DFT results

Fᵢ diffusion in corundum Al₂O₃ (-1 charge state) was studied in RPA+ on HSE06's orbitals (remark: this method missed its lab check), where its 3D migration barrier equals 2.45 eV.
Within PBEsol, monoclinic La₂YAg₃O₆ (C2/m) is found to have a volume of 18.0 Å^3/atom.
KTlNpCl6 (P-31c) was studied in r2SCAN+rVV10, where its E_above_hull equals 38 meV per atom, its E_coh equals 3.81 eV per atom, its ρ_calc equals 3.84 g/cm^3 and its formation energy with SOC equals -1.999 eV per atom.
RhPd5Pt6 (Immm) was studied in r2SCAN, where its ωp equals 5.60 eV, its rms Fermi velocity ⟨v_F²⟩^(1/2) equals 3.64 ×10⁵ m/s, its product of electrical resistivity ρ and carrier mean free path λ equals 7.10 ×10⁻¹⁶ Ω m², its plasma frequency along the direction where it is lowest equals 5.37 eV, its ωp,max equals 5.87 eV and its ρ0λ along the best axis equals 6.65 ×10⁻¹⁶ Ω m².
Within r2SCAN+U shifted to the HSE06 gap, Bi2FeSnO6 (P21/c) is found to have a static index of refraction (electronic only) of 2.39, an electronic dielectric constant of 5.71, a real part of the complex refractive index at 589 nm of 2.50, an optical anisotropy Δn in the long-wavelength limit of 0.055, a birefringence at a wavelength of 589 nm of 0.060 and an Abbe no. of 16.
The (100) surface of inverse perovskite Yb₃SnO (YbSn termination above Yb₂O and, on the other side, Yb₂O termination above YbSn) was studied in r2SCAN, where its surface energy γ̄ (mean of top and bottom surfaces) equals 1.08 J/m² and its tensile surface stress averaged over both faces and all in-plane directions equals 0.6 N/m.
Within r2SCAN, the (100) surface of orthorhombic TiIn₂ (Cmmm) (4.2 Å thin film) is found to have a work function Φ of 3.95 eV.
Within r2SCAN, tetragonal V₂Co₂GaSb (I4̄2d) is found to have an electron effective mass of 0.67 m_0.